First-principles data

AgP2 in C2/m
functional: r²SCAN
ε′(633 nm): 21
Im(ε) at 633 nm: 15

Mg6AuAl2 in P-62m
functional: r²SCAN
imaginary part of the dielectric constant due to interband transitions at 0.5 eV: 135
imaginary part of the dielectric constant due to interband transitions at 0.75 eV: 73
imaginary part of the dielectric constant due to interband transitions at 1 eV: 55
imaginary part of the dielectric constant due to interband transitions at 1.25 eV: 52
imaginary part of the dielectric constant due to interband transitions at 1.5 eV: 52
imaginary part of the dielectric constant due to interband transitions at 2 eV: 23

Sb2Te2Se in R3m
functional: r2SCAN+rVV10 and r2SCAN
remark: signs depend on the cell's orientation
piezoelectric coefficient e15: -0.43 C/m²
piezoelectric coefficient e22: 1.83 C/m²
piezoelectric coefficient e31: -0.20 C/m²
piezoelectric coefficient e33: -0.74 C/m²

Cu2Ga2Te3S in C2
functional: r2SCAN+rVV10 and r2SCAN
effective e33 along the optimum direction: 0.17 C/m²
largest longitudinal piezoelectric charge coefficient: 1.7 pC/N
max. piezo charge constant d (shear mode): 2.6 pC/N
unsigned hydrostatic piezo coefficient dh: 1.1 pC/N
maximum longitudinal piezoelectric voltage coefficient g33*: 15.1 mV m/N
max. thickness-mode k²: 0.2 %

θ-Al2O3, neutral vacancy on the O sublattice (V_O) (on the site with bonds of Al 1.75, Al 1.75, Al 1.87 Å), neutral
functional: CCSD(T) embedded in RPA+
remark: this method missed its lab check
E_f relative to half a free O2 molecule: 7.01 eV

Hf5In3P in P6_3/mcm
functional: r²SCAN
unscreened Drude ħω_p: 2.92 eV
minimum Drude plasma frequency over polarization directions: 2.14 eV
lowest bulk plasmon energy: 14.52 eV
solar-weighted absorptance of an optically thick sample: 47 %
luminous transmittance T_lum for a 10 nm thin film: 25 %
width of the hyperbolic region: 0.00 eV

SbO(AsO4) in P212121
functional: r²SCAN
E above hull: 0.0 meV/atom
cohesive energy Ec: 4.19 eV per atom
crystal density: 4.61 g/cm3
ΔEf with SOC: -1.382 eV per atom

PtRu on amorphous Al2O3
functional: r²SCAN
remark: a learned potential made the glass; this method failed a lab check: effective work function on HfO₂
effective gate work function φm,eff: 4.895 eV

CoInF5 in C2/c
functional: r2SCAN+U
Vzz(Co): -9.43 ×10²¹ V/m²
EFG asymmetry parameter η at the Co site: 0.36
size of the Co NMR quadrupolar coupling CQ: 95.8 MHz
highest pure quadrupole resonance frequency of cobalt: 20.3 MHz
Vzz(In): -10.5 ×10²¹ V/m²
EFG asymmetry parameter η at the In site: 0.54

MgCdSi2P4 in I-4, against: GaP
functional: G0W0 from r2SCAN
calculated Eg^G₀W₀: 2.34 eV

NiAl5 in P4/mmm
functional: r²SCAN
ρλ along the worst axis: 12.9 ×10⁻¹⁶ Ω m²

Pb2Sn2Se2TeS in Cm, +0.8% uniaxial strain along [010]
functional: r2SCAN0
average volume per atom: 30 A^3/atom